[GGA-PBEsol] Ir3Cu (space group P-6m2): formation energy from the elements = 0.11 eV atom⁻¹
[r²SCAN] Ca3Cd4Si2 (space group Cm): formation energy from the elements = -0.36 eV atom⁻¹
[r2SCAN+rVV10] GaTh3Se3 (space group Pm-3m): formation energy from the elements = -1.52 eV atom⁻¹
[r²SCAN] TaRuIrSi (space group Cmc21): formation energy from the elements = -0.66 eV atom⁻¹
[GGA-PBEsol] LiSr2RhH6 (space group P4/mmm): formation energy from the elements = -0.60 eV atom⁻¹
[PET-MAD-S 1.6 (machine-learned potential)] Ta2Nb2P3N (space group C2): formation energy from the elements = -0.91 eV atom⁻¹
[GGA-PBE] LuTiTaO6 (space group Cc): formation energy from the elements = -3.12 eV atom⁻¹
[r2SCAN+rVV10] NaZr3Se6 (space group R-3): formation energy from the elements = -1.58 eV atom⁻¹
[GGA-PBEsol] Ti3SiCN3 (space group P4mm): formation energy from the elements = -1.24 eV atom⁻¹
[r2SCAN+rVV10] Sn4Sb4Te3 (space group R-3m), no spin: formation energy from the elements = -0.10 eV atom⁻¹
[r²SCAN] Ti4CuAl8 (space group Cmmm): formation energy from the elements = -0.35 eV atom⁻¹
[r²SCAN] Ni2BeGe2 (space group Pnma): formation energy from the elements = -0.16 eV atom⁻¹